DFT results

trigonal Pr<sub>3</sub>Mg<sub>5</sub>Te<sub>8</sub> (#156) / r²SCAN / cell volume (Z = 1): 537.6 Å³